[B3LYP] PbF2 in Fm-3m: TO(Γ) frequency = 88.1 cm⁻¹; vs measured: zone-centre TO phonon = 102 cm⁻¹ (fluorite, 298 K)
[r2SCAN] beta-K2SO4 (remark: the highest polar mode's): TO(Γ) frequency = 1150 cm⁻¹